| formula | space group | case | method | remark | result |
|---|---|---|---|---|---|
| TiIrGe | Pnma | - | r2SCAN | - | imaginary dielectric function ε2 (interband only) at 3 eV 17; imaginary dielectric function ε2 (interband only) at 5 eV 12 |
| CaScNpO6 | P-31c | - | r²SCAN shifted to the HSE06 gap + spin-orbit coupling | - | long-wavelength index of refraction 2.07; optical dielectric constant 4.27; index of refraction at 589 nm 2.15; optical birefringence (λ → ∞) 0.183; birefringence Δn at 589 nm 0.205; V-number 15 |
| CaFe4Al8 | I4/mmm | - | r2SCAN | - | free-carrier plasma frequency 3.96 eV; Fermi velocity vF (rms) 4.38 ×10⁵ m/s; ρ·λ 15.9 ×10⁻¹⁶ Ω m²; min. plasma freq. 3.15 eV; plasma frequency along the direction where it is highest 4.31 eV; ρ × λ (best axis) 13.7 ×10⁻¹⁶ Ω m² |
| BiScS3 | P21/m | - | r²SCAN+rVV10 | - | bulk modulus B0 30 GPa |
| Cu2AlBSe4 | I-4 | Cu on Al's site, in the growth that favours it most | r²SCAN with HSE06 band edges | - | E_form at the VBM (q = -2) 2.21 eV; E_form at the VBM (q = -3) 5.43 eV; E_form at the VBM (q = -4) 8.07 eV |
| ZnAl | R-3m | - | r²SCAN+D3(BJ)-ATM | doubtful | avg. Fermi velocity vF 11.92 10⁵ m/s |
| Ba2CuAuO4 | P4/mmm | - | r2SCAN | - | average on-site IFC (Ba) 104 N/m; average on-site IFC (Cu) 205 N/m; average on-site IFC (Au) 228 N/m; average on-site IFC (O) 119 N/m |
| K4PbPu3O12 | Im-3m | - | r²SCAN shifted to the HSE06 gap | - | direct contribution to the absorption coefficient at 589 nm 0.00 per μm; maximum theoretical PV efficiency for a 0.5-micrometer-thick absorber (direct absorption only) 15.6 % |
| CaMg4Au | Pmma | - | r2SCAN | - | Ca 3d partial density of states at the Fermi level per eV per Ca atom 0.59; Au 5d partial density of states at the Fermi level per eV per Au atom 0.035 |
| HfAsO4F | C2/m | - | SCAN | - | computed direct band gap 5.277 eV |
| YZnAsO (102) | P4/nmm | top layer ZnO, then As | r2SCAN | - | Δz of surface Zn (positive away from the slab center) -0.22 angstrom; Δz of surface O (positive away from the slab center) -0.10 angstrom |
| EuAlTaO5 | C2/c | - | r2SCAN | - | computed band-gap energy 0.29 eV |